Calculated properties

With r2SCAN+rVV10, we obtain for Ti₄C₃N in R3̄m, No. 166 a cell volume V (hexagonal axes) of 238.1 Å³, a number of atoms in the cell of 24 and a volume per atom of 9.920 Å³.
With optB88-vdW, we obtain for RhNiCuAl₃ in P4mm, No. 99 a cell volume V of 78.53 Å³ and a number of atoms in the cell of 6.
With vdW-DF-cx, we obtain for SrPb₂Cl₆ in P6̄2m, No. 189 a unit cell volume (Z = 1) of 222.8 Å³ and a volume per atom of 24.75 Å³.
Calculations on Li3Mg5 in P3m1 with PBE yield a cell volume V (8 atoms) of 174.4 Å³.
With MACE-MPA-0 (machine-learned potential), we obtain for Nb₄MoC₂N₃ in P6̄m2, No. 187 a cell volume V (10 atoms) of 109.5 Å³.
With PBEsol, we obtain for ZrVAs₂ in P6₃mc, No. 186 (remark: not the ground state) a volume of the unit cell of 140.7 Å³ and a number of formula units Z of 2.
Calculations on ordered Ge₀.₇₅Si₀.₂₅ in P3m1, No. 156 with PW91 yield a unit cell volume (8 atoms) of 183.2 Å³.
With PBE+D3(BJ), we obtain for wurtzite CuBr a unit-cell volume (Z = 2) of 90.22 Å³.
With r²SCAN, we obtain for TiC₃O₈ in C2, No. 5 a cell volume V of 213.2 Å³ and a number of formula units Z of 2.
Calculations on Ba2CoMoO6 in P4/mmm with MACE-MPA-0 (machine-learned potential) yield a conventional cell volume (10 atoms) of 141.9 Å³.
With r²SCAN, we obtain for LuHf₂Ir₃Co₃In₃ in Imm2, No. 44 (remark: not the ground state) a volume of the unit cell of 397.1 Å³ and a number of atoms in the cell of 24.
Calculations on BeSiAs₂ in Pna2₁, No. 33 with r²SCAN yield a unit-cell volume (16 atoms) of 303.0 Å³.